Calculated properties

We ran r2SCAN+U on CrO6TaZr (space group P42nm) (temperature: 600 K) and found that its lattice thermal conductivity (a) is 4.3 W/(m K), its lattice thermal conductivity (b) is 4.3 W/(m K) and its lattice thermal conductivity (c) is 4.6 W/(m K).
When BaBiCuTe3 (space group P21/m) is calculated with r2SCAN+rVV10, the quadrupole coupling size (Bi) is 133 MHz, the highest NQR line (Bi) is 21.9 MHz, the field gradient Vzz (Cu) is 2.10 ×10²¹ V/m², the field gradient's asymmetry (Cu) is 0.08, the quadrupole coupling size (Cu) is 11.2 MHz and the highest NQR line (Cu) is 5.59 MHz.
When B2CU (space group R-3m) is calculated with r2SCAN (remark: metallic, and in good metals electrons carry most of the heat), the bulk over shear modulus is 1.25, the longitudinal sound speed is 6.09 km/s, the transverse sound speed is 3.79 km/s, the mean sound speed is 4.18 km/s, the Debye temperature is 554 K and the minimum lattice thermal conductivity is 1.5 W/(m K).
We ran PET-MAD-S 1.6 (machine-learned potential) on Cd3PbSe2Te2 (space group Amm2) and found that its volume is 32.7 Å³/atom.
We ran HSE06 on Cs3BaMn2F9 (space group P-3m1) and found that its calculated least direct gap is 5.56 eV.
We ran r2SCAN on La2MgMnSe5 (space group Cmc21) and found that its formation energy is -1.82 eV/atom.
When La2RuSr (space group P-3m1) is calculated with r2SCAN, the site moments (Ru) is 0.03 μB.
We ran r2SCAN+U on orthorhombic neodymium chromite and found that its electrons per atom (filled shells, Nd 5d) is 1.2, its band centre from the valence band top (filled shells, Nd 5d) is -3.67 eV, its electrons per atom (filled shells, Cr 3d) is 4.1, its band centre from the valence band top (filled shells, Cr 3d) is -2.31 eV, its electrons per atom (filled shells, O 2p) is 5.0 and its band centre from the valence band top (filled shells, O 2p) is -3.22 eV.
We ran r2SCAN+SOC on In3BN2P2 (space group P-4m2) (-1.5% biaxial strain in the (001) plane) and found that its density of states within about 0.2 eV of the Fermi level is 0.112 states/eV per atom, its energy relative to the unstrained cell is 3.907 meV/atom and its mean in-plane stress, positive in tension is -2.517 GPa.
We ran r2SCAN on NPPaPd (space group P4/nmm) and found that its mean Bader basin volume (Pa) is 17.5 Å³, its mean Bader basin volume (Pd) is 15.8 Å³, its mean Bader basin volume (P) is 17.8 Å³ and its mean Bader basin volume (N) is 11.4 Å³.
When As2STh2 (space group Pnma) is calculated with r2SCAN+rVV10, the shear modulus is 41 GPa and the Young's modulus is 106 GPa.
We ran HSE06 on the (010) surface of Au2BaGeTe4 (space group I222) (t_film = 15.9 Å) and found that its surface ionization energy is 5.69 eV.
When Li7O6Sb (space group R3) is calculated with r2SCAN, the largest Pockels coefficient is 0.59 pm/V, the largest n3r is 3.02 pm/V and the largest n3r over the permittivity along the field is 0.31 pm/V.
When As2LaZr (space group R-3m) is calculated with PBEsol, the elastic constant C13 is 76.59 GPa, the elastic constant C33 is 152.9 GPa, the elastic constant C44 is 83.44 GPa, the Drude plasma energy (mean over directions) is 4.235 eV, the Drude plasma energy (in the basal plane) is 4.308 eV and the Drude plasma energy (along c) is 4.085 eV.
We ran r2SCAN+rVV10 shifted to the HSE06 gap on CeKLiS3 (space group P21/m) and found that its calculated onset above band gap is 0.24 eV, its onset of direct absorption at 10 per μm is 2.66 eV, its direct absorption at 589 nm is 0.00 per μm and its efficiency of an ideal solar cell 0.5 μm thick by direct absorption is 11.8 %.
We ran r2SCAN+rVV10 with HSE06 band edges on Au(111) on a PtS(101) substrate (remark: this method failed a lab check: a barrier's change between two metals on one substrate) and found that its electron barrier is 0.705 eV and its hole barrier is 0.861 eV.
We ran r2SCAN+rVV10 on CaCl9Cs3Ge2 (space group P-3m1) and found that its electrons per atom (filled shells, Cs 5p) is 6.0, its band centre from the valence band top (filled shells, Cs 5p) is -7.67 eV, its electrons per atom (filled shells, Ge 4s) is 1.9, its band centre from the valence band top (filled shells, Ge 4s) is -6.16 eV, its electrons per atom (filled shells, Ge 4p) is 1.5 and its electrons per atom (filled shells, Cl 3p) is 5.6.
We ran r2SCAN on Cu2Ni9V3 (space group Cmmm) and found that its bulk modulus is 222 GPa.
We ran MS2 on H_i in Au4Sc (space group I4/m) and found that its change of the cell's net moment with one H atom added is 0.00 μB.
We ran r2SCAN+U on potassium hexafluorochromate(IV) (K2CrF6) (space group P63mc) and found that its site moments (Cr) is 1.63 μB.
We ran r2SCAN on Cu2(SO4)3 (space group C2/c) and found that its field gradient Vzz (Cu) is -20.2 ×10²¹ V/m², its field gradient's asymmetry (Cu) is 0.05, its quadrupole coupling size (Cu) is 107 MHz and its highest NQR line (Cu) is 53.7 MHz.
We ran r2SCAN + SOC on holes in C6H6CuN5 (space group Pmmn) and found that its Seebeck coefficient at 300 K (doping 1e+18 per cm³) is 735 μV/K, its Seebeck coefficient at 300 K (doping 1e+19 per cm³) is 536 μV/K, its Seebeck coefficient at 300 K (doping 1e+20 per cm³) is 338 μV/K and its Seebeck coefficient at 300 K (doping 1e+21 per cm³) is 142 μV/K.
We ran r2SCAN+rVV10 on Sr2MnInSe5 (space group Cmc21) and found that its site moments (Mn) is 4.07 μB.
When melt-quenched amorphous In-Si-O (cation ratio In:Si = 91:9) is calculated with r2SCAN with HSE06's shift (remark: a learned potential made the glass), the refractive index at 633 nm is 2.093.
We ran r2SCAN on GeO6SiSn (space group P312) (temperature: 300) and found that its lattice thermal conductivity in its best direction at 300 K by the Boltzmann equation in r2SCAN is 32.20 W/(m K), its mean lattice thermal conductivity with one isotope of each element at 300 K by the Boltzmann equation in r2SCAN is 31.98 W/(m K), its share of the heat-carrying phonons' scattering that is by four-phonon collisions at 300 K by the Boltzmann equation in r2SCAN is 1.8 %, its free path beyond which half of the heat is carried at 300 K by the Boltzmann equation in r2SCAN is 117.3 nm, its lattice thermal conductivity along a at 300 K by the Boltzmann equation in r2SCAN is 29.78 W/(m K) and its lattice thermal conductivity along b at 300 K by the Boltzmann equation in r2SCAN is 29.78 W/(m K).
When CoNiPt2 (space group C2/m) is calculated with r2SCAN, the lowest optical phonon at the zone centre (negative if imaginary) is 117.7 cm⁻¹.
When CuRu2(P2O7)2 (space group P-1) (at 600 K) is calculated with r2SCAN, the lattice thermal conductivity within one 100 nm grain (a) is 2.1 W/(m K), the lattice thermal conductivity within one 100 nm grain (b) is 2.1 W/(m K) and the lattice thermal conductivity within one 100 nm grain (c) is 1.6 W/(m K).
When Au(111) on LaAlO3(10−10) (rhombohedral perovskite structure) is calculated with r2SCAN+rVV10 (remark: this method failed a lab check: a work of adhesion's change between two substrates), the work of separation is 0.79 J/m², the work of adhesion (at most twice the metal's surface energy) is 0.79 J/m² and the contact angle is 111 degrees.
We ran HSE03 on MoPd2 (space group I4/mmm) and found that its volume is 14.8 Å³/atom.
When CuLaOSb (space group P4/nmm) is calculated with r2SCAN, the quadrupole coupling size (Cu) is 4.63 MHz, the highest NQR line (Cu) is 2.32 MHz, the field gradient Vzz (Sb) is -20.6 ×10²¹ V/m², the field gradient's asymmetry (Sb) is 0.00, the quadrupole coupling size (Sb) is 270 MHz and the highest NQR line (Sb) is 81.0 MHz.
We ran r2SCAN + SOC on AlCa3P3 (space group Pnma) and found that its valence spin splitting is 0.00 meV, its valence spin splitting coefficient α is 0.00 eV Å, its conduction spin splitting is 0.00 meV and its conduction spin splitting coefficient α is 0.00 eV Å.
We ran LDA on HfPt2Se6 (space group C2/m) (remark: doubtful: the gap is so narrow that the bands may be inverted) and found that its hole mass (harmonic mean over directions) is 0.524 m_e.